DFT results

With r²SCAN, we obtain for BeSnP₂ (I4̄2d, #122) a minimum Be–P interatomic distance of 2.20 Å and a minimum Sn–P interatomic distance of 2.52 Å. With r²SCAN+rVV10, we obtain for Ra₃MnThS₆ (R3̄c, #167) a minimum Mn–S interatomic distance of 2.63 Å, a minimum Th–S interatomic distance of 2.79 Å and a minimum Ra–S interatomic distance of 3.25 Å. With r²SCAN, we obtain for MgZr4Rh (P4/mmm) a minimum Zr–Rh interatomic distance of 2.85 Å, a Zr–Zr nearest-neighbor distance of 3.12 Å and a minimum Mg–Zr interatomic distance of 3.19 Å. With r²SCAN+rVV10, we obtain for NaLa₂PaSe₆ (R3, #146) a minimum Pa–Se interatomic distance of 2.77 Å, a minimum Na–Se interatomic distance of 2.90 Å and a minimum La–Se interatomic distance of 2.96 Å. With r²SCAN, we obtain for AgRhO3 (Pmma) a minimum Rh–O interatomic distance of 1.92 Å and a minimum Ag–O interatomic distance of 2.14 Å. Calculations on LaNiZnGa₂ (Imm2, #44) with r²SCAN yield a minimum Ni–Ga interatomic distance of 2.36 Å, a minimum Ni–Zn interatomic distance of 2.46 Å and a minimum La–Ga interatomic distance of 3.19 Å. Calculations on potassium hypomanganate (I4̄2m, #121) with r²SCAN+U yield a minimum Mn–O interatomic distance of 1.70 Å and a minimum K–O interatomic distance of 2.58 Å. With r²SCAN, we obtain for Ca₆Ag₅Sb (Immm, #71) a minimum Ca–Ag interatomic distance of 3.11 Å and a minimum Ca–Sb interatomic distance of 3.21 Å. With r²SCAN, we obtain for La₂CrN₃ (Immm, #71) a minimum Cr–N interatomic distance of 1.91 Å and a minimum La–N interatomic distance of 2.49 Å. With r²SCAN+rVV10, we obtain for Ba₂CdO₂Br₂ (C2/m, #12) a minimum Cd–O interatomic distance of 2.03 Å, a minimum Ba–O interatomic distance of 2.54 Å and a minimum Cd–Br interatomic distance of 3.19 Å. With r²SCAN, we obtain for LaPtAlN (P4/nmm, #129) a minimum Al–N interatomic distance of 1.86 Å, a minimum La–N interatomic distance of 2.37 Å and a minimum Pt–Al interatomic distance of 2.46 Å.